[r2SCAN with HSE06 band edges] baddeleyite-type NbON (space group P21/c), N on O's site (remark: further charges may be stable): zero phonon line (electron capture at charge 0) = 1.92 eV, relaxation energy (electron capture at charge 0) = 0.51 eV, mean phonon energy (electron capture at charge 0) = 57 meV, lower bound on the Huang Rhys factor (electron capture at charge 0) = 9.1, emission peak if radiative (electron capture at charge 0) = 1.40 eV
[r2SCAN + SOC] monoclinic K2TiSi6O15 (space group Cc): valence spin splitting = 0.00 meV, conduction spin splitting = 3 meV
[r²SCAN] cubic Cr2Al3 (space group P4132): states at the Fermi level = 0.33 per eV per atom
[r2SCAN+rVV10] P3221 SiO2(01-11) on I23 Bi12GeO20(100): shortest distance across = 1.63 Å
[r2SCAN + SOC] hexagonal CsTiAt3 (space group P63/mmc): orbital moments (spins along a, Ti) = 0.032 μB, orbital moments (spins along c, Ti) = 0.011 μB
[G0W0 from r2SCAN] rocksalt InSe (space group Fm-3m): lifetime of electrons at 2 eV by G0W0 = 8.1 fs, inelastic mean free path of electrons at 2 eV by G0W0 = 6.9 nm, inelastic mean free path of electrons at 5 eV by G0W0 = 1.7 nm, lifetime of holes at 2 eV by G0W0 = 9.0 fs, inelastic mean free path of holes at 2 eV by G0W0 = 6.4 nm
[r²SCAN] tetragonal Sc3NiZn2 (space group P4/mmm): resistivity rise at 300 K = 0.35 % per K, resistivity at 77 K = 4.9 μΩ cm, resistivity of 8nm wire along best of three axes at 300 K = 30 μΩ cm, current weighted mean free path at 300 K = 4.1 nm, Drude lifetime at 300 K = 7.9 fs, electronic thermal conductivity by Wiedemann Franz at 300 K = 28 W/(m K)
[HSE06] tetragonal K2WO4 (space group I-42m): lowest optical phonon at the zone centre (negative if imaginary) = 74.77 cm⁻¹